According to r2SCAN+rVV10, the rubidium lithium chloride RbLiCl₂ (Cmcm) has a unit-cell volume of 416.5 Å³, a number of formula units Z of 4 and a volume per atom of 26.03 Å³. At the r2SCAN+rVV10 level, InAsO4 (Pbcn) shows a unit cell volume (24 atoms) of 262.3 Å³. According to HSE06 hybrid DFT, the vanadium ruthenium cobalt silicide VRuCoSi₃ (R3m) has a conventional cell volume (hexagonal axes) of 248.5 Å³, a number of formula units Z of 3 and a volume per atom of 13.81 Å³. According to r2SCAN meta-GGA, CsKAgPO₄ (Pnma) has a volume of the conventional unit cell (32 atoms) of 576.3 Å³ and a volume per atom of 18.01 Å³. At the r2SCAN meta-GGA level, Nb3Ag5 (C2/m) shows a conventional cell volume of 2824 Å³ and a number of atoms in the cell of 160. According to r2SCAN meta-GGA, intermetallic PdAg (Fd3̄m) has a unit cell volume of 510.2 Å³, a number of formula units Z of 16 and a volume per atom of 15.95 Å³. According to r2SCAN+U, WBO4 (I41/amd) has a unit cell volume of 213.4 Å³, a number of formula units Z of 4 and a volume per atom of 8.890 Å³. According to DFT (PBEsol), CsSr₂LaNi₈P₈ (P4/nmm) has a volume of the unit cell (Z = 2) of 678.0 Å³. At the r2SCAN+U+rVV10 level, CaMnSi2O6 (C2/c) shows a unit-cell volume (Z = 4) of 457.6 Å³. According to r2SCANh, B-Ta2O5 (C2/c) has a volume of the conventional unit cell of 332.9 Å³ and a number of formula units Z of 4. According to HSE06+D3, Cu2CdSnTe4 (I-42m) has a unit cell volume of 461.4 Å³, a number of formula units Z of 2 and a volume per atom of 28.84 Å³. According to r2SCAN meta-GGA, the cesium silver fluoride CsAgF₄ (C2/m) has a cell volume V (Z = 2) of 267.7 Å³.